Computed values

When substitutional Na on the Sr site in β-SrCN2 is calculated with r2SCAN with HSE06 band edges (remark: further charges may be stable), the number of unpaired electrons per defect of charge 0 is 1 and the number of unpaired electrons per defect of charge -1 is 0.00. When CuCoO3 (No. 148) (evaluated at temperature T = 600 K) is calculated with r2SCAN+U, the lattice thermal conductivity κL in the a direction is 15 W/(m K), the b-direction phonon thermal conductivity kph is 15 W/(m K) and the lattice part of the thermal conductivity along c is 16 W/(m K). When Ti3BO (No. 63) is calculated with DFT-HSE06, the bulk modulus calculated with the HSE06 hybrid functional is 216 GPa, the G_HSE06 is 137 GPa and the Young's modulus calculated with HSE06 is 339 GPa. When an As-site vacancy in BeZnSi2As4 (No. 82) is calculated with r2SCAN with HSE06 band edges, the number of unpaired electrons per defect of charge +1 is 0.00, the number of unpaired electrons per defect of charge 0 is 1 and the number of unpaired electrons per defect of charge -1 is 0.00. We ran DFT-r2SCAN on AgCuHgGeS4 (No. 82) and found that its atomic volume is 21.4 Å3/atom. We ran r2SCAN+rVV10 on SrLa2AlN (P4/mmm) and found that its E_form is -0.78 eV per atom. We ran DFT-HSE06 on W on Nb's site in B-Nb2O5 (C2/c) (remark: further charges may be stable) and found that its emission linewidth at 300 K for hole capture by the 0 charge state is 0.62 eV. When interstitial H in TiGeO4 (Cmmm) (in the growth that favours it most) is calculated with r2SCAN with HSE06 band edges (remark: further charges may be stable), the formation energy E_f of the defect with charge +1 for a Fermi level at the top of the valence band is -1.71 eV and the formation energy E_f of the defect with charge 0 for a Fermi level at the top of the valence band is 1.08 eV. When a neutral C-site vacancy (next to 6 Mo) in CrMo3C2N2 (No. 156) (32-atom host supercell, chemical potentials taken from the elemental phases) is calculated with DFT-PBEsol, the defect formation energy is 1.79 eV. When La2ZnMoO6 (P-1) is calculated with r2SCAN+U, the single-crystal elastic constant C11 is 222 GPa, the single-crystal elastic constant C12 is 104 GPa, the single-crystal elastic constant C13 is 134 GPa, the single-crystal elastic constant C22 is 240 GPa, the single-crystal elastic constant C23 is 125 GPa and the single-crystal elastic constant C33 is 260 GPa. We ran Boltzmann equation in r2SCAN, with Sc's mass set to 114.8 on Sc2(CN2)3 (No. 167) (temperature: 300, mass of: Sc, mass: 114.8) and found that its orientation-averaged phonon thermal conductivity at 300 K from the Boltzmann transport equation using r²SCAN and a modified mass for one element is 4.45 W/(m K), its largest principal value of the r2SCAN BTE lattice thermal conductivity tensor at 300 K with the mass of one element artificially altered is 5.99 W/(m K), its κ_lat along the lowest-conductivity axis (T = 300 K, BTE, r²SCAN, mass of one atomic species changed) is 3.69 W/(m K), its lattice thermal conductivity anisotropy κ_max/κ_min at 300 K with one element's mass changed (BTE, r2SCAN) is 1.62, its orientationally averaged lattice thermal conductivity κl at 300 K with monoisotopic elements and mass substitution on one species (Peierls–Boltzmann equation, r2SCAN) is 4.45 W/(m K) and its r²SCAN BTE mode-averaged phonon linewidth normalized by frequency at 300 K with mass substitution on one element is 2.35 %. We ran DFT-r2SCAN on RhZn2 (No. 70) and found that its closest Rh–Zn contact distance is 2.60 angstrom. When ErCrCoSi2 (No. 129) is calculated with PBEsol+DMFT at 600 K with a fixed double counting, paramagnetic (remark: 4f levels left out; 4f moments left out), the paramagnetic DMFT band gap is 0.0 eV, the instantaneous local moment from dynamical mean-field theory is 3.45 μB and the local magnetic moment at long times in dynamical mean-field theory is 3.08 μB. We ran HISS on the (010) surface of BaSrCrO4 (No. 11) (14.4 Å thin film) and found that its max. atomic spin moment ms is 1.636 μB. We ran DFT-r2SCAN on TmZnSn2 (No. 129) and found that its imaginary part of the interband dielectric function at 0.5 eV is 81, its imaginary part of the interband dielectric function at 0.75 eV is 34, its imaginary part of the interband dielectric function at 1 eV is 21, its imaginary part of the interband dielectric function at 1.25 eV is 16, its imaginary part of the interband dielectric function at 1.5 eV is 18 and its imaginary part of the interband dielectric function at 2 eV is 25. When Fe3Al2Pb (P-6m2) is calculated with r2SCAN+rVV10, the atomic volume is 16.3 Å3/atom. We ran PBE0 on CsHf2Sb3O12 (No. 167) and found that its E_form is -2.07 eV per atom. When Cu2SiTe3 (Cc) is calculated with r2SCAN+rVV10, the density-of-states mass of conduction electrons is 0.55 m_0, the conduction-band effective DOS at 300 K is 1e+19 cm⁻³, the spacing of the two lowest CBs is 0.18 eV, the effective hole mass is 0.29 m_0, the hole density-of-states effective mass is 0.74 m_0 and the NV (300 K) is 1.6e+19 cm⁻³. We ran r2SCAN+rVV10 on Sr2CeNpS6 (No. 14) and found that its size of the spin moment per neptunium atom with spin-orbit interaction included is 2.72 μB and its total ms (with SOC) is 2.86 μB per formula unit. We ran DFT-r2SCAN on YIrP (P63/mmc) and found that its atomic volume is 18.9 Å3/atom. We ran r2SCAN+SOC on TiTaGe2 (No. 47) and found that its atomic volume is 16.3 Å3/atom. When C4H9Br3FMnN (No. 4) is calculated with r2SCAN+rVV10, the N 2p electron count per atom (filled states) is 3.6, the occupied N 2p band center relative to the valence band maximum is -8.15 eV, the H 1s electron count per atom (filled states) is 0.6, the occupied H 1s band center relative to the valence band maximum is -6.43 eV, the Mn 3d electron count per atom (filled states) is 5.3 and the occupied Mn 3d band center relative to the valence band maximum is -2.24 eV. When BaSrCu2Se2F2 (No. 99) is calculated with r2SCAN with spin–orbit coupling, the undoped Seebeck coefficient α at 900 K (scattering rate ∝ DOS) is -948 uV/K. We ran r2SCAN+rVV10 on K2NaAlAs2 (Ibam) and found that its EFG Vzz (As) is -8.16 ×10²¹ V/m², its EFG asymmetry (As) is 0.04, its magnitude of CQ(As) is 61.4 MHz and its position of the highest-frequency peak in the arsenic NQR spectrum is 30.7 MHz. We ran a dielectric-dependent hybrid with spin–orbit coupling on the junction between β-(Al0.25Ga0.75)2O3 and β-(Al0.375Ga0.625)2O3 (substrate: β-(Al0.375Ga0.625)2O3(−201)) (remark: this method failed a lab check: barrier for holes) and found that its valence band offset Ev(β-(Al0.25Ga0.75)2O3) − Ev(β-(Al0.375Ga0.625)2O3) is 0.089 eV. When Sc2MgRu (P4/mmm) is calculated with DFT-r2SCAN, the imaginary part of the interband dielectric function at 0.5 eV is 73, the imaginary part of the interband dielectric function at 0.75 eV is 46, the imaginary part of the interband dielectric function at 1 eV is 23, the imaginary part of the interband dielectric function at 1.25 eV is 25, the imaginary part of the interband dielectric function at 1.5 eV is 22 and the imaginary part of the interband dielectric function at 2 eV is 18. We ran DFT-r2SCAN on La2Pt3InGa4 (No. 115) and found that its R(450 nm) is 48 %, its R(550 nm) is 51 %, its R(633 nm) is 54 % and its R(650 nm) is 55 %. We ran r2SCAN+U on Ba4NiTa10O30 (No. 5) and found that its NV (300 K) is 5e+19 cm⁻³, its energy offset ΔE to the next same-spin valence band is 0.09 eV and its absolute energy difference between the majority- and minority-spin VBMs is 0.14 eV. We ran r2SCAN+rVV10 on L12 VIr3 (110)/cubic cadmium selenide (110) (remark: this method failed a lab check: work of separation) and found that its interfacial work of separation is 2.08 J/m^2. When interstitial Ti in monoclinic HfO2 (No. 14) is calculated with DFT-HSE06, the zero-phonon transition energy for hole capture by the q = +2 defect is 3.16 eV, the structural relaxation energy after a defect of charge +2 captures a hole is 0.97 eV, the mean phonon energy of the q → q + 1 hole-capture transition with q = +2 is 63 meV, the lower limit of the Huang-Rhys parameter for hole capture at q = +2 is 15.3, the classical hole capture barrier from the configuration coordinate diagram (initial charge +2) is 1.24 eV and the free-to-bound emission peak (radiative hole capture, initial q = +2) is 2.19 eV. We ran DFT-r2SCAN on HgIn4P4S (No. 160) and found that its harmonic mean of the directional hole effective masses is 0.175 m_0. When LiSr2Pt4Ge3 (P-4m2) is calculated with DFT-r2SCAN, the 400–700 nm absorption cross section per volume of a sphere in water in the small-particle limit is 25 μm²/μm³ and the 700–1350 nm absorption cross section per volume of a sphere in water in the small-particle limit is 7.9 μm²/μm³.